DFT results

auricupride (Cu3Au) was studied in r²SCAN, where its vibrational free energy at 50 K equals 26 meV/atom, its vibrational free energy at 100 K equals 21 meV/atom, its vibrational free energy at 200 K equals 0.0 meV/atom, its vibrational free energy at 298 K equals -33 meV/atom, its vibrational free energy at 600 K equals -178 meV/atom and its vibrational free energy at 1000 K equals -429 meV/atom. monoclinic Cs4ZrO4 (P21/c) was studied in r2SCAN+rVV10, where its vibrational free energy at 50 K equals 35 meV/atom, its vibrational free energy at 100 K equals 28 meV/atom, its vibrational free energy at 200 K equals 4 meV/atom, its vibrational free energy at 298 K equals -31 meV/atom, its vibrational free energy at 600 K equals -179 meV/atom and its vibrational free energy at 1000 K equals -434 meV/atom. Within r²SCAN, Rb2MoO3(SeO3) (Pnma) is found to have a vibrational free energy at 50 K of 59 meV/atom, a vibrational free energy at 100 K of 55 meV/atom, a vibrational free energy at 200 K of 39 meV/atom, a vibrational free energy at 298 K of 14 meV/atom, a vibrational free energy at 600 K of -99 meV/atom and a vibrational free energy at 1000 K of -303 meV/atom. orthorhombic Sr2MgP2 (Cmc21) was studied in r2SCAN+rVV10, where its vibrational free energy at 50 K equals 34 meV/atom, its vibrational free energy at 100 K equals 31 meV/atom, its vibrational free energy at 200 K equals 13 meV/atom, its vibrational free energy at 298 K equals -15 meV/atom, its vibrational free energy at 600 K equals -142 meV/atom and its vibrational free energy at 1000 K equals -371 meV/atom. triclinic C10H16N2O8 (P-1) was studied in r2SCAN+rVV10, where its vibrational free energy at 50 K equals 214 meV/atom, its vibrational free energy at 100 K equals 213 meV/atom, its vibrational free energy at 200 K equals 207 meV/atom, its vibrational free energy at 298 K equals 198 meV/atom, its vibrational free energy at 600 K equals 150 meV/atom and its vibrational free energy at 1000 K equals 52 meV/atom. Within r²SCAN, orthorhombic CuAl2Si2O7F2 (Pnma) is found to have a vibrational free energy at 50 K of 91 meV/atom, a vibrational free energy at 100 K of 90 meV/atom, a vibrational free energy at 200 K of 86 meV/atom, a vibrational free energy at 298 K of 75 meV/atom, a vibrational free energy at 600 K of 11 meV/atom and a vibrational free energy at 1000 K of -125 meV/atom. rhombohedral Sb2Se2S (R-3m) was studied in r2SCAN+rVV10, where its vibrational free energy at 50 K equals 21 meV/atom, its vibrational free energy at 100 K equals 14 meV/atom, its vibrational free energy at 200 K equals -13 meV/atom, its vibrational free energy at 298 K equals -52 meV/atom, its vibrational free energy at 600 K equals -214 meV/atom and its vibrational free energy at 1000 K equals -490 meV/atom. Within r²SCAN, orthorhombic strontium metagermanate (P212121) is found to have a vibrational free energy at 50 K of 64 meV/atom, a vibrational free energy at 100 K of 62 meV/atom, a vibrational free energy at 200 K of 50 meV/atom, a vibrational free energy at 298 K of 30 meV/atom, a vibrational free energy at 600 K of -67 meV/atom and a vibrational free energy at 1000 K of -251 meV/atom. hexagonal Sm3WO6(BO3) (P63) was studied in r²SCAN, where its vibrational free energy at 50 K equals 75 meV/atom, its vibrational free energy at 100 K equals 74 meV/atom, its vibrational free energy at 200 K equals 64 meV/atom, its vibrational free energy at 298 K equals 47 meV/atom, its vibrational free energy at 600 K equals -38 meV/atom and its vibrational free energy at 1000 K equals -205 meV/atom. Pb2Bi2Te5 (P-3m1) was studied in r2SCAN+rVV10, where its vibrational free energy at 50 K equals 12 meV/atom, its vibrational free energy at 100 K equals 2 meV/atom, its vibrational free energy at 200 K equals -34 meV/atom, its vibrational free energy at 298 K equals -83 meV/atom, its vibrational free energy at 600 K equals -276 meV/atom and its vibrational free energy at 1000 K equals -592 meV/atom. Ag2AlCr2S6 (C2/m) was studied in r²SCAN, where its vibrational free energy at 50 K equals 42 meV/atom, its vibrational free energy at 100 K equals 38 meV/atom, its vibrational free energy at 200 K equals 22 meV/atom, its vibrational free energy at 298 K equals -3 meV/atom, its vibrational free energy at 600 K equals -123 meV/atom and its vibrational free energy at 1000 K equals -339 meV/atom. Within r²SCAN, tetragonal TiGeSb (P4/nmm) is found to have a vibrational free energy at 50 K of 32 meV/atom, a vibrational free energy at 100 K of 28 meV/atom, a vibrational free energy at 200 K of 11 meV/atom, a vibrational free energy at 298 K of -17 meV/atom, a vibrational free energy at 600 K of -147 meV/atom and a vibrational free energy at 1000 K of -379 meV/atom. Within r²SCAN, Sr3MoO6 (R-3) is found to have a vibrational free energy at 50 K of 57 meV/atom, a vibrational free energy at 100 K of 55 meV/atom, a vibrational free energy at 200 K of 44 meV/atom, a vibrational free energy at 298 K of 25 meV/atom, a vibrational free energy at 600 K of -72 meV/atom and a vibrational free energy at 1000 K of -258 meV/atom. L10 iron platinum (P4/mmm) was studied in r²SCAN, where its vibrational free energy at 50 K equals 28 meV/atom, its vibrational free energy at 100 K equals 23 meV/atom, its vibrational free energy at 200 K equals 3 meV/atom, its vibrational free energy at 298 K equals -29 meV/atom, its vibrational free energy at 600 K equals -170 meV/atom and its vibrational free energy at 1000 K equals -417 meV/atom. Within r²SCAN, LiInMo2O8 (C2/c) is found to have a vibrational free energy at 50 K of 72 meV/atom, a vibrational free energy at 100 K of 71 meV/atom, a vibrational free energy at 200 K of 63 meV/atom, a vibrational free energy at 298 K of 47 meV/atom, a vibrational free energy at 600 K of -35 meV/atom and a vibrational free energy at 1000 K of -198 meV/atom. Within r2SCAN+rVV10, hexagonal zirconium disulphide (P63mc) is found to have a vibrational free energy at 50 K of 40 meV/atom, a vibrational free energy at 100 K of 38 meV/atom, a vibrational free energy at 200 K of 23 meV/atom, a vibrational free energy at 298 K of -1 meV/atom, a vibrational free energy at 600 K of -116 meV/atom and a vibrational free energy at 1000 K of -328 meV/atom. Ba2MgGe2O7 (P-421m) was studied in r²SCAN, where its vibrational free energy at 50 K equals 64 meV/atom, its vibrational free energy at 100 K equals 62 meV/atom, its vibrational free energy at 200 K equals 50 meV/atom, its vibrational free energy at 298 K equals 30 meV/atom, its vibrational free energy at 600 K equals -66 meV/atom and its vibrational free energy at 1000 K equals -250 meV/atom. KInF4 (Pnma) was studied in r²SCAN, where its vibrational free energy at 50 K equals 42 meV/atom, its vibrational free energy at 100 K equals 38 meV/atom, its vibrational free energy at 200 K equals 22 meV/atom, its vibrational free energy at 298 K equals -5 meV/atom, its vibrational free energy at 600 K equals -126 meV/atom and its vibrational free energy at 1000 K equals -346 meV/atom. Within r2SCAN+U, rhombohedral La2NiCoO6 (R-3) is found to have a vibrational free energy at 50 K of 58 meV/atom, a vibrational free energy at 100 K of 56 meV/atom, a vibrational free energy at 200 K of 46 meV/atom, a vibrational free energy at 298 K of 28 meV/atom, a vibrational free energy at 600 K of -65 meV/atom and a vibrational free energy at 1000 K of -245 meV/atom. Within r2SCAN+rVV10, orthorhombic rubidium magnesium triiodide (Pnma) is found to have a vibrational free energy at 50 K of 15 meV/atom, a vibrational free energy at 100 K of 6 meV/atom, a vibrational free energy at 200 K of -27 meV/atom, a vibrational free energy at 298 K of -72 meV/atom, a vibrational free energy at 600 K of -256 meV/atom and a vibrational free energy at 1000 K of -559 meV/atom. monoclinic BaAu2GeSe2S2 (C2) was studied in r2SCAN+rVV10, where its vibrational free energy at 50 K equals 27 meV/atom, its vibrational free energy at 100 K equals 20 meV/atom, its vibrational free energy at 200 K equals -7 meV/atom, its vibrational free energy at 298 K equals -44 meV/atom, its vibrational free energy at 600 K equals -200 meV/atom and its vibrational free energy at 1000 K equals -468 meV/atom. Within r2SCAN+rVV10, monoclinic zinc carbazate (Pc) is found to have a vibrational free energy at 50 K of 194 meV/atom, a vibrational free energy at 100 K of 193 meV/atom, a vibrational free energy at 200 K of 187 meV/atom, a vibrational free energy at 298 K of 177 meV/atom, a vibrational free energy at 600 K of 125 meV/atom and a vibrational free energy at 1000 K of 16 meV/atom. Within r2SCAN+U, SrNi2O4 (P21/m) is found to have a vibrational free energy at 50 K of 66 meV/atom, a vibrational free energy at 100 K of 65 meV/atom, a vibrational free energy at 200 K of 57 meV/atom, a vibrational free energy at 298 K of 42 meV/atom, a vibrational free energy at 600 K of -42 meV/atom and a vibrational free energy at 1000 K of -208 meV/atom. rhombohedral Cs4CdNi3F12 (R-3m) was studied in r2SCAN+U, where its vibrational free energy at 50 K equals 38 meV/atom, its vibrational free energy at 100 K equals 35 meV/atom, its vibrational free energy at 200 K equals 17 meV/atom, its vibrational free energy at 298 K equals -10 meV/atom, its vibrational free energy at 600 K equals -135 meV/atom and its vibrational free energy at 1000 K equals -360 meV/atom. B1 caesium iodide was studied in r2SCAN+rVV10, where its vibrational free energy at 50 K equals 5 meV/atom, its vibrational free energy at 100 K equals -9 meV/atom, its vibrational free energy at 200 K equals -55 meV/atom, its vibrational free energy at 298 K equals -114 meV/atom, its vibrational free energy at 600 K equals -337 meV/atom and its vibrational free energy at 1000 K equals -694 meV/atom. Within r2SCAN+rVV10, HoBi (Fm-3m) is found to have a vibrational free energy at 50 K of 16 meV/atom, a vibrational free energy at 100 K of 8 meV/atom, a vibrational free energy at 200 K of -24 meV/atom, a vibrational free energy at 298 K of -67 meV/atom, a vibrational free energy at 600 K of -245 meV/atom and a vibrational free energy at 1000 K of -540 meV/atom. orthorhombic ammonium aluminium carbonate hydroxide (Pnma) was studied in r2SCAN+rVV10, where its vibrational free energy at 50 K equals 199 meV/atom, its vibrational free energy at 100 K equals 199 meV/atom, its vibrational free energy at 200 K equals 194 meV/atom, its vibrational free energy at 298 K equals 186 meV/atom, its vibrational free energy at 600 K equals 139 meV/atom and its vibrational free energy at 1000 K equals 37 meV/atom. trigonal BaMg2BiSb (P3m1) was studied in r2SCAN+rVV10, where its vibrational free energy at 50 K equals 24 meV/atom, its vibrational free energy at 100 K equals 18 meV/atom, its vibrational free energy at 200 K equals -8 meV/atom, its vibrational free energy at 298 K equals -44 meV/atom, its vibrational free energy at 600 K equals -200 meV/atom and its vibrational free energy at 1000 K equals -467 meV/atom. Within r²SCAN, CuSeO3·2H2O (P212121) is found to have a vibrational free energy at 50 K of 157 meV/atom, a vibrational free energy at 100 K of 155 meV/atom, a vibrational free energy at 200 K of 147 meV/atom, a vibrational free energy at 298 K of 134 meV/atom, a vibrational free energy at 600 K of 66 meV/atom and a vibrational free energy at 1000 K of -70 meV/atom. LaSc3(BO3)4 (C2/c) was studied in r²SCAN, where its vibrational free energy at 50 K equals 97 meV/atom, its vibrational free energy at 100 K equals 96 meV/atom, its vibrational free energy at 200 K equals 89 meV/atom, its vibrational free energy at 298 K equals 76 meV/atom, its vibrational free energy at 600 K equals 6 meV/atom and its vibrational free energy at 1000 K equals -138 meV/atom. trigonal Ca9O2F14 (P-3) was studied in r²SCAN, where its vibrational free energy at 50 K equals 48 meV/atom, its vibrational free energy at 100 K equals 47 meV/atom, its vibrational free energy at 200 K equals 36 meV/atom, its vibrational free energy at 298 K equals 16 meV/atom, its vibrational free energy at 600 K equals -85 meV/atom and its vibrational free energy at 1000 K equals -277 meV/atom. Within r²SCAN, hexagonal La3AlVS7 (P63) is found to have a vibrational free energy at 50 K of 38 meV/atom, a vibrational free energy at 100 K of 35 meV/atom, a vibrational free energy at 200 K of 19 meV/atom, a vibrational free energy at 298 K of -7 meV/atom, a vibrational free energy at 600 K of -129 meV/atom and a vibrational free energy at 1000 K of -349 meV/atom.